{"formula": "Ni₂MnSc", "sg": "#123", "xc": "SevenNet-0 (machine-learned potential)", "remark": "doubtful: it relaxed to a cell whose proportions differ from the given one's by over 8%", "unit-cell volume (Z = 1) [Å³]": 55.87}
{"formula": "CaZn2(PO4)2", "sg": "P-1", "xc": "HSE", "cell volume (Z = 2) [Å³]": 336.2}
{"formula": "Mg₅SiP₂", "sg": "#15", "xc": "r²SCAN", "cell volume (Z = 16) [Å³]": 2772}
{"formula": "HfSHCl", "sg": "#160", "xc": "r²SCAN+D3(BJ)", "conventional cell volume (hexagonal axes) [Å³]": 199.5, "number of atoms in the cell": 12, "volume per atom [Å³]": 16.62}
{"formula": "Pb₇S₄Se₃", "sg": "#160", "xc": "GGA-PBEsol", "cell volume (hexagonal axes) [Å³]": 1124, "number of formula units Z": 3}
{"formula": "Ga₃Y₆Ca₂Si", "sg": "#107", "xc": "r²SCAN", "unit cell volume (24 atoms) [Å³]": 661.1, "volume per atom [Å³]": 27.55}
{"formula": "Am₄Al₆O₁₂Se", "sg": "#217", "xc": "r²SCAN", "unit-cell volume (Z = 2) [Å³]": 798.6}
{"formula": "Al₄Te₄BrClI₂", "sg": "#1", "xc": "r²SCAN+D3(BJ)", "conventional cell volume [Å³]": 423.5, "number of formula units Z": 1}
{"formula": "InZnGeAs₃", "sg": "#122", "xc": "r²SCAN", "unit-cell volume (Z = 8) [Å³]": 1177}
{"formula": "YLaSeS", "sg": "#160", "xc": "GGA-PBEsol", "unit cell volume (hexagonal axes, Z = 3) [Å³]": 286.9, "volume per atom [Å³]": 23.91}
{"formula": "B₃AlSb₄", "sg": "#38", "xc": "GGA-PBEsol", "volume of the unit cell (Z = 2) [Å³]": 331.3}
{"formula": "In₄Rh₂IrBa", "sg": "#12", "xc": "HSE", "unit cell volume [Å³]": 361.5, "number of atoms in the cell": 16}
{"formula": "TaCoAs", "sg": "Pnma", "xc": "r²SCAN", "cell volume V (Z = 4) [Å³]": 165.4}
{"formula": "CaBa₇O₈", "sg": "#187", "xc": "r²SCAN", "cell volume [Å³]": 315.6, "number of formula units Z": 1}
{"formula": "Cu₂Cs₇Cl₁₁", "sg": "#2", "xc": "r²SCAN+rVV10", "volume of the unit cell (20 atoms) [Å³]": 615.0}
{"formula": "InPt₅", "sg": "#189", "xc": "optB86b-vdW", "unit cell volume (Z = 1) [Å³]": 96.55}
{"formula": "Zn₂Li", "sg": "#191", "xc": "PBE+D3(BJ)", "volume of the unit cell (3 atoms) [Å³]": 42.76, "volume per atom [Å³]": 14.25}
{"formula": "SnCs₄SiP₄", "sg": "#23", "xc": "r²SCAN", "conventional cell volume [Å³]": 709.8, "number of formula units Z": 2}
{"formula": "Na₂SiO₃", "sg": "#36", "xc": "MACE-MPA-0 (machine-learned potential)", "volume of the conventional unit cell (Z = 4) [Å³]": 320.5}
{"formula": "Ta₇Sn₃O₂₀", "sg": "#15", "xc": "r²SCAN", "unit-cell volume [Å³]": 1570, "number of formula units Z": 4}
{"formula": "ThRhSi3", "sg": "I4mm", "xc": "r²SCAN", "unit-cell volume (Z = 2) [Å³]": 175.7, "volume per atom [Å³]": 17.57}
{"formula": "AlPd₂", "sg": "#12", "xc": "PET-OMAD-S (machine-learned potential)", "cell volume V (Z = 4) [Å³]": 173.2}
{"formula": "Pb2RhOsO6", "sg": "C2/m", "xc": "r²SCAN", "unit cell volume (20 atoms) [Å³]": 250.6, "volume per atom [Å³]": 12.53}
{"formula": "Cd₂K₂Te₃", "sg": "#36", "xc": "r²SCAN", "cell volume [Å³]": 1056, "number of atoms in the cell": 28}
{"formula": "PtPdTe₄", "sg": "#29", "xc": "r²SCAN", "unit cell volume [Å³]": 589.4, "number of formula units Z": 4}
{"formula": "LiReAl2", "sg": "I4/mmm", "xc": "r²SCAN", "cell volume V (8 atoms) [Å³]": 109.1, "volume per atom [Å³]": 13.64}
{"formula": "In₅P₄As", "sg": "#160", "xc": "DFT-LDA", "unit cell volume (hexagonal axes) [Å³]": 766.4, "number of formula units Z": 3}
{"formula": "Mg5RhAg", "sg": "P4/mmm", "xc": "AM05", "unit cell volume [Å³]": 138.0, "number of formula units Z": 1, "volume per atom [Å³]": 19.71}
{"formula": "Al₄Cu₃Ni", "sg": "#229", "xc": "r²SCAN", "volume of the unit cell (16 atoms) [Å³]": 200.8, "volume per atom [Å³]": 12.55}
{"formula": "In₄MgY₅", "sg": "#123", "xc": "r²SCAN", "unit cell volume (10 atoms) [Å³]": 265.8}
{"formula": "Lu₃LaS₄F₄", "sg": "#44", "xc": "GGA-PBEsol", "unit cell volume (Z = 2) [Å³]": 395.1}
{"formula": "Sn", "sg": "#206", "xc": "PET-OMat-S (machine-learned potential)", "volume of the unit cell (16 atoms) [Å³]": 526.5}